Simulation summary

With AM05, we obtain for corundum-type V<sub>2</sub>O<sub>3</sub> a total magnetic moment per formula unit of 2.17 μB.
Calculations on hexagonal PbPdY (space group P-62m, hexagonal) with DFT (r2SCAN) yield a total magnetic moment per formula unit of 0.00 μB.
With PBE+U, we obtain for PbCr3O7 (space group P21/m) (remark: another spin order may be lower) a total magnetic moment per formula unit of 6.01 μB.
With r2SCANh, we obtain for monoclinic HfLiRbO<sub>3</sub> (space group C2/m, monoclinic) a total magnetic moment per formula unit of 0.00 μB.
Calculations on cubic AuV (space group Pm-3m, cubic) with MS2 (remark: another spin order may be lower) yield a total magnetic moment per formula unit of 2.35 μB.
Calculations on PbLa3O2 (space group I4/mmm) with DFT (r2SCAN) yield a total magnetic moment per formula unit of 0.00 μB.
Calculations on trigonal CdMg<sub>4</sub>S<sub>5</sub> (space group P3m1, trigonal) with HSEsol yield a total magnetic moment per formula unit of 0.00 μB.
Calculations on triclinic AlSe<sub>4</sub>S<sub>2</sub>Br<sub>3</sub> (space group P-1, triclinic) with r2SCAN+D4 yield a total magnetic moment per formula unit of 0.00 μB.
Calculations on orthorhombic Fe<sub>2</sub>RbF<sub>6</sub> (space group Imma, orthorhombic) with r2SCAN+rVV10 yield a total magnetic moment per formula unit of 0.11 μB.
Calculations on CoCu2In2 (space group P3m1) with HSE12s (remark: doubtful; another spin order may be lower) yield a total magnetic moment per formula unit of 1.97 μB.
With r2SCAN+rVV10, we obtain for hexagonal GaInTe<sub>2</sub> (space group P6<sub>3</sub>mc, hexagonal) a total magnetic moment per formula unit of 0.00 μB.
With DFT (r2SCAN), we obtain for tetragonal AuTa<sub>3</sub>Sr (space group I4mm, tetragonal) (remark: the magnetic order is undecided) a total magnetic moment per formula unit of 0.28 μB.
With DFT (r2SCAN), we obtain for hexagonal Co<sub>2</sub>Fe<sub>3</sub>Mn<sub>3</sub>Zr<sub>4</sub> (space group P-6m2, hexagonal) a total magnetic moment per formula unit of 15.52 μB.
With DFT (LDA), we obtain for hexagonal Ir<sub>3</sub>ThB<sub>2</sub> (space group P6/mmm, hexagonal) a total magnetic moment per formula unit of 0.00 μB.
Calculations on hexagonal Mn<sub>2</sub>Ni<sub>3</sub>Y (space group P6/mmm, hexagonal) with hybrid DFT (HSE06) (remark: another spin order may be lower) yield a total magnetic moment per formula unit of 9.68 μB.
Calculations on Ca4PBr5 (space group P21/m) with r2SCAN+rVV10 yield a total magnetic moment per formula unit of 0.00 μB.